orthorhombic Nb2O5 (space group Cmmm, #65), +2.4% uniaxial strain along [100], other dimensions held by GGA-PBE → calculated band gap Eg 1.47 eV; vs measured: unstrained Nb2O5 (phase not stated): band gap = 3.4 eV (approximate)
orthorhombic CaTaO2N (space group Pna21, #33) by r2SCAN+rVV10 → ρ 7.30 g/cm3, formation energy ΔEcp relative to the most competing phases -3 meV per atom, cohesive energy of the solid 6.94 eV atom⁻¹
tetragonal ordered Mg0.5Cd0.5S (space group P-4m2, #115) by PBE0@PBE → calculated smallest direct gap 3.858 eV
tetragonal UPd2Si2 (space group I4/mmm, #139) by r²SCAN → ρ 9.79 g/cm3, cohesive energy of the solid 5.34 eV atom⁻¹, N(EF) 0.66 per eV per atom
trigonal K3H (space group P-3m1, #164) by r2SCAN+rVV10 → ΔEf -0.10 eV atom⁻¹
trigonal Na5ScO2F4 (space group P-3m1, #164), compare: mixture by LDA against the same mixture → formation energy with respect to competing phases (LDA) 2 meV per atom
monoclinic LiCoPO4 (space group Cc, #9), element: Li by r2SCAN+U → E_hull after complete Li extraction 65 meV per atom
triclinic Cr5O8 (space group P-1, #2) by r2SCAN+U → ρ 5.06 g/cm3, N(EF) 0.062 per eV per atom
thorium brannerite (ThTi2O6) by GGA-PBEsol → static k value 30.9
rhombohedral BaMg2Mo3O12 (space group R-3c, #167) by G0W0 with the Bethe-Salpeter equation (from r2SCAN) → calculated Eg^opt (G0W0+BSE) 4.59 eV, lowest direct exciton energy (G0W0+BSE) 4.61 eV, calculated binding energy of the exciton associated with the optical gap 2.49 eV
tetragonal TlICl (space group I4/mmm, #139) by r2SCAN+rVV10 → ρ 4.78 g/cm3, cohesive energy of the solid 2.41 eV atom⁻¹
orthorhombic Li(NH3)I (space group Cmc21, #36) by HSE → calculated lowest direct bandgap 5.09 eV
hexagonal LaCu2 (space group P6/mmm, #191), +2.4% uniaxial strain along [0001], other dimensions held by r²SCAN → density of states N(E) averaged over approximately EF ± 0.2 eV 0.600 states/eV per atom, average vF 5.559 10⁵ m/s, direction-averaged Drude plasma frequency 5.168 eV, in-plane Drude plasma frequency 5.560 eV, c-axis Drude plasma frequency 4.275 eV, orientationally averaged ρλ figure of merit 11.55 10⁻¹⁶ Ω m²
Ru2Pt (space group P-3m1) by CHGNet 0.3.0 (machine-learned potential) → G_VRH 67.05 GPa, modulus of elasticity (Hill average) 185.2 GPa, single-crystal elastic constant C11 371.4 GPa, single-crystal elastic constant C12 218.7 GPa, single-crystal elastic constant C13 194.7 GPa, single-crystal elastic constant C33 383.6 GPa
trigonal SrCa2I6 (space group P312, #149), temperature: 300 by Boltzmann equation in PET-MAD, on a structure that the potential relaxed and DFT didn't → average phonon thermal conductivity at 300 K from Boltzmann transport with an ML potential 0.58 W/mK, phonon thermal conductivity in the direction of highest conductivity at 300 K from Boltzmann transport calculations with an ML potential 0.64 W/mK, lowest directional lattice thermal conductivity at 300 K from the Boltzmann transport equation with a machine-learning interatomic potential 0.55 W/mK, κL anisotropy (max/min) at 300 K from the phonon BTE with an ML potential 1.16, Tr(κL)/3 of the isotope-pure crystal at 300 K from the phonon Boltzmann equation with an ML interatomic potential 0.58 W/mK, mean frequency-normalised phonon linewidth at 300 K from MLIP-based Boltzmann transport 3.7 %
orthorhombic Li4GeO4 (space group Cmcm, #63) by r²SCAN → ρ 3.19 g/cm3, formation energy ΔEcp relative to the most competing phases -32 meV per atom, cohesive energy of the solid 4.54 eV atom⁻¹